Zr2Pt2SnGe (Pm) was studied in DFT-r2SCAN, where its stiffness matrix element C44 equals 70.3 GPa, its stiffness matrix element C55 equals 63.3 GPa, its stiffness matrix element C66 equals 62.7 GPa, its stiffness matrix element C15 equals 0.1 GPa, its stiffness matrix element C25 equals 10.8 GPa and its stiffness matrix element C35 equals -10.8 GPa. Within DFT-r2SCAN, Sc₂RuIr (#123) is found to have a minimum Sc–Ir interatomic distance of 2.77 Å and a minimum Sc–Ru interatomic distance of 2.77 Å. LiTlPu₂Te₄ (#8) was studied in r²SCAN+rVV10, where its calculated bandgap equals 0.65 eV. Within DFT-HSE06, Ba₂ZnSe₃ (#62) is found to have a calculated smallest direct band-gap energy Eg,dir of 2.61 eV and a calculated Eg^SOC of 2.48 eV. Within r²SCAN+rVV10, the (101̄1) NaCu₂Te₂ surface (#164) is found to have an E_vac − EF of 4.80 eV. Hf₂ZrS₄Te₂ (#156) was studied in HSE06+D3(BJ), where its bulk modulus equals 41 GPa. Within r²SCAN+rVV10, K₂MgSnS₄ (#82) is found to have an effective mass of electrons of 0.47 m0. an AlP(110)/La₂Si₂O₇(011) stack was studied in r²SCAN+rVV10, where its work of separation per unit area equals 1.19 J/m², its shortest nearest-neighbour distance across the interface equals 1.82 Å and its dipole potential step across the interface equals 3.37 eV. LiInSi₂O₆ pyroxene was studied in DFT-r2SCAN, where its root-mean-square displacement of silicon atoms along a at 298 K equals 0.064 Å, its b-axis RMS displacement of Si at 298 K equals 0.072 Å, its root-mean-square displacement of silicon along the c axis at 298 K equals 0.061 Å, its root-mean-square displacement of oxygen atoms along a at 298 K equals 0.082 Å, its b-axis RMS displacement of O at 298 K equals 0.095 Å and its root-mean-square displacement of oxygen along the c axis at 298 K equals 0.080 Å. Within r²SCAN+rVV10, La3Te4Br (Pnma) is found to have a slope of Eg versus pressure of -52.2 meV/GPa, a calculated band-gap deformation potential dE_g/d ln V of 2.95 eV, a calculated volume deformation potential of the minimum direct band gap of 2.95 eV and a K of 56.5 GPa. Within r²SCAN+U, PaPu₂F₁₂ (#12) is found to have an average volume per atom of 15.4 Å3/atom. Within LDA+SOC, zinc-blende Si₀.₅Ge₀.₅ (+3% shear deformation between [001] and [110]) is found to have a calculated bandgap of 0.27 eV. Measurements on Si0.5Ge0.5 (alloy, amorphous) find an optical gap of 1.43 eV (film, hydrogenated a-Si,Ge:H, about 50 at.% Ge, magnetron sputtered, Tauc plot). BaPoS3 (Pnma) was studied in r²SCAN+rVV10, where its main component Vzz of the EFG tensor at Ba equals -3.56 ×10²¹ V/m², its quadrupole asymmetry parameter for barium equals 0.03, its absolute value of eQV_zz/h at the barium nucleus equals 20.3 MHz, its frequency of the uppermost Ba NQR line equals 10.2 MHz, its main component Vzz of the EFG tensor at Po equals -31.3 ×10²¹ V/m² and its quadrupole asymmetry parameter for polonium equals 0.17. SmAuO₃ (#221) was studied in TM, where its heat of formation equals -1.32 eV atom⁻¹. Mobile electrons in sylvanite AgAuTe₄ was studied in HSE06 with spin–orbit coupling, where its Seebeck coefficient S at T = 600 K and doping concentration 1e+18 cm⁻³ equals -28 uV/K, its Seebeck coefficient S at T = 600 K and doping concentration 1e+19 cm⁻³ equals -111 uV/K, its Seebeck coefficient S at T = 600 K and doping concentration 1e+20 cm⁻³ equals -143 uV/K and its Seebeck coefficient S at T = 600 K and doping concentration 1e+21 cm⁻³ equals -68 uV/K. face-centered cubic Ru was studied in DFT-r2SCAN, where its Ru-4d N(EF) per eV per Ru atom equals 0.99.